Formula & Symmetry & Case & Functional & Result \\
\hline
BaLuCuFeO5 & P4mm & - & r2SCAN + SOC & Cu orbital moment for magnetization along the c axis 0.065 μB; Fe orbital moment for magnetization along the c axis 0.012 μB; μ_orb of Cu (spins ∥ a) 0.019 μB; μ_orb of Fe (spins ∥ a) 0.015 μB \\
Pd5ScY4 & P4/mmm, #123 & - & r²SCAN & formation energy -0.88 eV/atom \\
CdZnO2 & P3m1 & - & r²SCAN & mean net atomic charge of Cd from Bader analysis 1.19 e; mean net atomic charge of Zn from Bader analysis 1.28 e; mean net atomic charge of O from Bader analysis -1.24 e \\
BrGaO3Pb2 & P4/nmm, #129 & P = 9 GPa & r²SCAN & atomic volume 15.4 Å^3/atom \\
Sr2CoTaO6 & Fm-3m & - & r²SCAN & lattice parameter a 7.779 Å; mass per unit volume 7.212 g/cc; avg. NN distance r_NN 2.087 Å \\
CoPV & P2_1/m, #11 & - & r²SCAN & average Bader volume per V atom 9.3 Å3; average Bader volume per Co atom 10.4 Å3; average Bader volume per P atom 14.4 Å3 \\
ordered Hf0.75Ti0.25Ir3 & P4/mmm, #123 & - & vdW-DF3-opt1 & DOS near E_F (about ±0.4 eV) 0.750 states/eV per atom \\
lacunar spinel GaMo4S8 & F-43m, #216 & - & r²SCAN & local magnetic moment on Mo 0.17 μB \\
ordered GaP0.2As0.2Sb0.6 & R3m, #160 & +0.5% strain applied along the [11-20] axis & PET-OMat-S (machine-learned potential) & lowest Γ-point phonon frequency excluding acoustic modes (imaginary reported as negative) 34.23 1/cm \\
Mn2O8Ti3 & C2/m, #12 & - & r2SCAN+U & average on-site harmonic force constant for manganese 114 N/m; average on-site harmonic force constant for titanium 346 N/m; average on-site harmonic force constant for oxygen 204 N/m \\
ordered TiSe1.5S0.5 & Pm, #6 & - & r2SCAN+rVV10 & Ti-3d N(E_F) per eV per Ti atom 0.25; Se-4p N(E_F) per eV per Se atom 0.062; S-3p N(E_F) per eV per S atom 0.047 \\
K2OSe3U & Immm, #71 & - & r2SCAN+rVV10 & occupation n_2p per O atom 4.4; barycentre of the filled part of the O 2p band referenced to the valence band edge E_v -4.33 eV; occupation n_4p per Se atom 4.6; barycentre of the filled part of the Se 4p band referenced to the valence band edge E_v -1.41 eV \\